Simulation summary

Calculations on Tl₂MoSe₄ in I4̄2m with r²SCAN yield a unit-cell volume (14 atoms) of 475.6 Å³.

With r²SCAN, we obtain for Y₂NiCu in Fm3̄m a unit-cell volume (16 atoms) of 318.6 Å³.

With r²SCAN, we obtain for ZnNbN in Pmm2 a unit-cell volume (Z = 3) of 111.4 Å³.

With MS2, we obtain for Sc2NiAl8 in P4/mmm a unit-cell volume of 180.4 Å³ and a number of atoms in the cell of 11.

With OFR2, we obtain for NaCl-type GaAs a unit-cell volume (8 atoms) of 148.4 Å³ and a volume per atom of 18.55 Å³.

Calculations on Mo₃CrN₄ in P3̄m1 with PET-OMat-S (machine-learned potential) yield a unit-cell volume (Z = 1) of 77.64 Å³ and a volume per atom of 9.705 Å³.

With HSE06, we obtain for BiNb3O9 in P21/m a unit-cell volume (Z = 2) of 334.4 Å³.

Calculations on ordered TcSe₀.₅S₁.₅ in P1̄ with r2SCAN+rVV10 yield a unit-cell volume of 226.6 Å³, a number of atoms in the cell of 12 and a volume per atom of 18.88 Å³.

With r²SCAN, we obtain for CoNi₃SiGe₃ in Pm a unit-cell volume (Z = 1) of 102.6 Å³.

Calculations on Al5P4Sb in R3m with PET-OMat-S (machine-learned potential) yield a unit-cell volume (hexagonal axes, 30 atoms) of 673.7 Å³ and a volume per atom of 22.46 Å³.

With r²SCAN, we obtain for ScCr₂Co in R3m a unit-cell volume (hexagonal axes, Z = 12) of 694.6 Å³.

With MACE-MPA-0 (machine-learned potential), we obtain for ordered Mg₀.₅Zn₀.₅O in C2/m a unit-cell volume (8 atoms) of 79.20 Å³.

With LDA, we obtain for AlIr in R3̄m a unit-cell volume (hexagonal axes) of 82.05 Å³, a number of atoms in the cell of 6 and a volume per atom of 13.68 Å³.

With PET-OMat-S (machine-learned potential), we obtain for AlB₃NAs₃ in Pm a unit-cell volume (Z = 1) of 115.3 Å³.

With r²SCAN, we obtain for Sc4Ta3C7 in R-3m a unit-cell volume (hexagonal axes, Z = 3) of 497.3 Å³.

With TM, we obtain for Ga4AlN5 in I-4m2 a unit-cell volume of 224.8 Å³ and a number of formula units Z of 2.

With r2SCAN+D3(BJ)-ATM, we obtain for ZrNb₂Si₂C₅ in P3m1 a unit-cell volume (10 atoms) of 129.6 Å³.

Calculations on Ta₄CrC₄ in I4/m with PET-OMat-S (machine-learned potential) yield a unit-cell volume of 212.8 Å³, a number of atoms in the cell of 18 and a volume per atom of 11.82 Å³.

With r²SCAN, we obtain for Hf₃Sn₂ in P4/mbm a unit-cell volume of 220.1 Å³ and a number of formula units Z of 2.

With r2SCAN+rVV10, we obtain for Sn₃Te₂Se in P3m1 a unit-cell volume of 180.8 Å³ and a number of atoms in the cell of 6.

With LDA, we obtain for NbV2C2 in R-3m a unit-cell volume (hexagonal axes, 15 atoms) of 159.7 Å³ and a volume per atom of 10.65 Å³.

With PBEsol, we obtain for CoRu₃Ni₃ in Imm2 a unit-cell volume (Z = 2) of 164.6 Å³.

Calculations on ZnW2Cu12 in C2/m with r²SCAN yield a unit-cell volume (Z = 2) of 372.6 Å³.

Calculations on GdY₃Ga₄O₁₂ in Pm with SevenNet-0 (machine-learned potential) yield a unit-cell volume of 229.3 Å³, a number of atoms in the cell of 20 and a volume per atom of 11.47 Å³.

With HSE06+D3, we obtain for IOF₃ in P2₁2₁2₁ a unit-cell volume (20 atoms) of 317.4 Å³.

With LDA, we obtain for ZrNbAl₂Ga₂ in Imm2 a unit-cell volume (12 atoms) of 188.4 Å³.

Calculations on Ni₂ZrSb in P6₃/mmc with r²SCAN yield a unit-cell volume (Z = 2) of 126.4 Å³.

With MACE-MPA-0 (machine-learned potential), we obtain for SrLuZn2Si2 in P-3m1 a unit-cell volume (Z = 1) of 126.5 Å³.

With r²SCAN, we obtain for RbLiTeCl₆ in P312 a unit-cell volume of 281.4 Å³ and a number of formula units Z of 1.

With r²SCAN, we obtain for TiAgCuAl in P4mm a unit-cell volume (Z = 1) of 60.10 Å³.

With PBE, we obtain for Eu2AuAs in Fm-3m a unit-cell volume of 413.6 Å³ and a number of atoms in the cell of 16.

Calculations on BaEr₂CoO₅ in Immm with r2SCAN+U yield a unit-cell volume of 243.0 Å³ and a number of atoms in the cell of 18.